{"formula": "Cu1 S2 Sm1", "sg": "P2_1/c", "xc": "r2SCAN", "formation energy per atom [eV/atom]": -1.62}
{"formula": "Ir1 Si2 Th1", "sg": "Cmcm", "xc": "r2SCAN", "formation energy per atom [eV/atom]": -1.05}
{"formula": "Cr1 Li1 Te3 V1", "sg": "R3c", "xc": "r²SCAN+rVV10", "formation energy per atom [eV/atom]": -0.68}
{"formula": "Ni4As5Se3", "sg": "R3", "xc": "r2SCAN", "formation energy per atom [eV/atom]": -0.30}
{"formula": "CsSb5Te8", "sg": "C2/m", "xc": "r²SCAN+rVV10", "formation energy per atom [eV/atom]": -0.26}
{"formula": "Pb1 Se1", "sg": "Cmcm", "xc": "r²SCAN+rVV10", "formation energy per atom [eV/atom]": -0.63, "expt.": "Pb1 Se1 (Fm-3m): formation enthalpy -99.997 kJ/mol, or -0.5182 eV/atom"}
{"formula": "Ir1 Pa1 Pt2", "sg": "P4/mmm", "xc": "r2SCAN", "formation energy per atom [eV/atom]": -1.00}
{"formula": "B2 C1 Pr1 Pt2", "sg": "I4/mmm", "xc": "r²SCAN+rVV10", "formation energy per atom [eV/atom]": -0.70}
{"formula": "ScH2I", "sg": "Cmc21", "xc": "r²SCAN+rVV10", "formation energy per atom [eV/atom]": -0.82}
{"formula": "Ag1 Cs1 Pb3", "sg": "I4mm", "xc": "r2SCAN", "formation energy per atom [eV/atom]": -0.16}
{"formula": "BaZn(BF4)F3", "sg": "P21/m", "xc": "r²SCAN+rVV10", "formation energy per atom [eV/atom]": -3.34}
{"formula": "Ca1 In2 Pb1", "sg": "P4/mmm", "xc": "r2SCAN", "formation energy per atom [eV/atom]": -0.40}
{"formula": "In1 Ni2 Y3", "sg": "Amm2", "xc": "r2SCAN", "formation energy per atom [eV/atom]": -0.45}
{"formula": "Ac3 N1 S3", "sg": "C2/m", "xc": "r2SCAN", "formation energy per atom [eV/atom]": -2.19}
{"formula": "Hf1 Re2", "sg": "P6_3/mmc", "xc": "PBEsol", "formation energy per atom [eV/atom]": -0.37}
{"formula": "Ca4P2O", "sg": "I4/mmm", "xc": "r2SCAN", "formation energy per atom [eV/atom]": -1.91}
{"formula": "Na2Mn3S4", "sg": "I-42m", "xc": "r2SCAN", "formation energy per atom [eV/atom]": -1.20}
{"formula": "Al2 Ni1 Rh1", "sg": "P4/mmm", "xc": "PBEsol", "formation energy per atom [eV/atom]": -0.87}
{"formula": "LuCmO3", "sg": "Cm", "xc": "r2SCAN", "formation energy per atom [eV/atom]": -3.65}
{"formula": "F2 Na2 Nb2 O5", "sg": "I4_1md", "xc": "r2SCAN", "formation energy per atom [eV/atom]": -2.92}
{"formula": "Cu1 S1", "sg": "P4_2/mmc", "xc": "r²SCAN+rVV10", "formation energy per atom [eV/atom]": -0.20, "expt.": "Cu1 S1 (covellite, P63/mmc): formation enthalpy -54.6 kJ/mol, or -0.283 eV/atom (298 K)"}
{"formula": "Cr1 N3 V2", "sg": "R-3m", "xc": "PBE", "formation energy per atom [eV/atom]": -0.91}
{"formula": "Ba2EuO3", "sg": "Cmcm", "xc": "r²SCAN+rVV10", "formation energy per atom [eV/atom]": -2.87}
{"formula": "Ba1 O6 Ra2 Te1", "sg": "R-3", "xc": "r2SCAN", "formation energy per atom [eV/atom]": -2.43}